Within r²SCAN+rVV10, triclinic C7H7Ag2BrO8S [P-1, #2] is found to have an exfoliation energy E_exf with the layer frozen at its bulk geometry of 42.4 meV Å⁻², a bulk interlayer spacing of 7.11 angstrom and a shortest interlayer contact of 1.69 angstrom.